Calculated properties

According to r²SCAN, Ba2(NO3)(OH)3 in P-62m has a static dielectric constant of 8.8.
At the GGA-PBEsol level, TaSr$_2$RbO$_5$ in Immm, No. 71 shows a static dielectric constant of 21.8.